non-SCC DFTB (tight binding) gives SiC [Cm] (remark: doubtful: it relaxed to a cell whose proportions differ from the given one's by over 8%) a volume of the conventional unit cell (20 atoms) of 235.8 Å³. HSE06 gives In₃Al₂GaSb₆ [C2/m] a unit cell volume (24 atoms) of 615.8 Å³ and a volume per atom of 25.66 Å³. PBE predicts that Mg2AlTaO6 [Fm-3m] has a unit-cell volume of 444.7 Å³ and a number of formula units Z of 4. PBEsol gives CsRbNa₄P₂ [Pmm2] a unit cell volume of 241.6 Å³, a number of formula units Z of 1 and a volume per atom of 30.19 Å³. rev-vdW-DF2 gives VSn₃S₇Se [P3m1] a unit cell volume (12 atoms) of 265.8 Å³ and a volume per atom of 22.15 Å³. PBE+D3(BJ) gives AlNbAs₂Cl₂ [P2/m] a unit cell volume (Z = 1) of 120.5 Å³. PBEsol predicts that ZrAgSb [Pnma] has a volume of the conventional unit cell of 246.6 Å³ and a number of formula units Z of 4. r²SCAN+rVV10 gives Cu₂MgMn₃O₈ [R3̄m] a unit cell volume (hexagonal axes) of 417.5 Å³ and a number of formula units Z of 3.